crystal & space group & method & spin contribution to the magnetization [T] & experimental value \\
\hline
Pt4RhMn3 & No. 65 & r2SCAN + spin-orbit coupling & 0.46 & - \\
Ni9ZrCa2 & No. 166 & r2SCAN + spin-orbit coupling & 0.16 & - \\
Co8ZrY3 & No. 160 & r2SCAN + spin-orbit coupling & 0.48 & - \\
Sc3Fe7Al2 & R-3m & r2SCAN + spin-orbit coupling & 0.82 & - \\
juangodoyite Na2CuC2O6 & No. 14 & r2SCAN + spin-orbit coupling & 0.09 & - \\
Ni14MnW & No. 123 & r2SCAN + spin-orbit coupling & 0.74 & - \\
Ca3EuI8 & R-3m & r2SCAN + spin-orbit coupling & 0.16 & - \\
CuNi15Fe4 & No. 123 & r2SCAN + spin-orbit coupling & 1.23 & - \\
FeRhS4 & P21/c & r2SCAN + spin-orbit coupling & 0.12 & - \\
CoNi9Cu2 & P4/mmm & r2SCAN + spin-orbit coupling & 0.69 & - \\
GaPdNi2 & No. 123 & r2SCAN + spin-orbit coupling & 0.21 & - \\
MnCr2V8 & No. 12 & r2SCAN + spin-orbit coupling & 0.16 & - \\
IrCoY & No. 74 & r2SCAN + spin-orbit coupling & 0.40 & - \\
Ba3MnTi2O8 & P-3m1 & r2SCAN + spin-orbit coupling & 0.26 & - \\
AlNi9Si2 & No. 123 & r2SCAN + spin-orbit coupling & 0.13 & - \\
Co5Zr4Y & No. 123 & r2SCAN + spin-orbit coupling & 0.30 & - \\
Ga3ZnNi12 & No. 123 & r2SCAN + spin-orbit coupling & 0.29 & - \\
Ru6V5Sc & No. 65 & r2SCAN + spin-orbit coupling & 0.21 & - \\
Co15Ti2Y2 & No. 166 & r2SCAN + spin-orbit coupling & 1.00 & - \\
Nb4Co2C & Fd-3m & r2SCAN + spin-orbit coupling & 0.42 & - \\
Ni4Mn & No. 71 & r2SCAN + spin-orbit coupling & 1.36 & Ni0.8Mn0.2 (alloy): saturation moment per atom 0.43 μB (96 K, at elevated temperature, not extrapolated to 0 K, magnetization) \\
ZnNi3 & No. 221 & r2SCAN + spin-orbit coupling & 0.39 & - \\
NbVNi & Imma & r2SCAN + spin-orbit coupling & 0.23 & - \\
MnK2Si3O8 & No. 1 & r2SCAN + spin-orbit coupling & 0.28 & - \\